Calculated properties

DFT (r2SCAN) predicts that Sc₅CuZn₄ [No. 123] has a reflectance (450 nm) of 45 %, a reflectance (550 nm) of 46 %, a reflectance (633 nm) of 47 % and a reflectance (650 nm) of 48 %.
DFT (r2SCAN) gives Hf4Zr4In3 [Immm] a reflectance (450 nm) of 49 %, a reflectance (550 nm) of 52 %, a reflectance (633 nm) of 55 % and a reflectance (650 nm) of 56 %.
DFT (r2SCAN) gives VCrB₂ [No. 38] a reflectance (450 nm) of 45 %, a reflectance (550 nm) of 51 %, a reflectance (633 nm) of 56 % and a reflectance (650 nm) of 57 %.
DFT (r2SCAN) predicts that La2RuAl3 [R-3m] has a reflectance (450 nm) of 54 %, a reflectance (550 nm) of 58 %, a reflectance (633 nm) of 59 % and a reflectance (650 nm) of 59 %.
DFT (r2SCAN) predicts that Ti₆RhSe₂ [No. 189] has a reflectance (450 nm) of 52 %, a reflectance (550 nm) of 58 %, a reflectance (633 nm) of 62 % and a reflectance (650 nm) of 62 %.
DFT (r2SCAN) gives ScMgNiCu [No. 216] a reflectance (450 nm) of 45 %, a reflectance (550 nm) of 46 %, a reflectance (633 nm) of 56 % and a reflectance (650 nm) of 57 %.
DFT (r2SCAN) predicts that Sr2GaSn6 [Amm2] has a reflectance (450 nm) of 57 %, a reflectance (550 nm) of 62 %, a reflectance (633 nm) of 64 % and a reflectance (650 nm) of 64 %.
DFT (r2SCAN) gives Hf6C5O [C2/m] a reflectance (450 nm) of 33 %, a reflectance (550 nm) of 30 %, a reflectance (633 nm) of 29 % and a reflectance (650 nm) of 30 %.
DFT (r2SCAN) predicts that Sr₃Ag₃In₈ [No. 71] has a reflectance (450 nm) of 64 %, a reflectance (550 nm) of 62 %, a reflectance (633 nm) of 62 % and a reflectance (650 nm) of 62 %.
DFT (r2SCAN) predicts that ErCuIn [No. 189] has a reflectance (450 nm) of 50 %, a reflectance (550 nm) of 55 %, a reflectance (633 nm) of 54 % and a reflectance (650 nm) of 56 %.
DFT (r2SCAN) gives Mg2Ga6Al [Amm2] a reflectance (450 nm) of 89 %, a reflectance (550 nm) of 89 %, a reflectance (633 nm) of 88 % and a reflectance (650 nm) of 88 %.
DFT (r2SCAN) predicts that Sc₃Pt₂Zn [No. 164] has a reflectance (450 nm) of 25 %, a reflectance (550 nm) of 36 %, a reflectance (633 nm) of 53 % and a reflectance (650 nm) of 56 %.
r2SCAN+rVV10 predicts that CaMg₃Bi₃ [No. 148] has a reflectance (450 nm) of 40 %, a reflectance (550 nm) of 29 %, a reflectance (633 nm) of 20 % and a reflectance (650 nm) of 20 %.
r2SCAN+rVV10 gives Mg₇Bi₃N₂ [No. 65] a reflectance (450 nm) of 38 %, a reflectance (550 nm) of 38 %, a reflectance (633 nm) of 31 % and a reflectance (650 nm) of 31 %.
DFT (r2SCAN) gives NdAu₂In₄ [No. 62] a reflectance (450 nm) of 66 %, a reflectance (550 nm) of 63 %, a reflectance (633 nm) of 62 % and a reflectance (650 nm) of 62 %.
DFT (r2SCAN) predicts that Mg₆Ir₅In [No. 65] has a reflectance (450 nm) of 56 %, a reflectance (550 nm) of 65 %, a reflectance (633 nm) of 66 % and a reflectance (650 nm) of 66 %.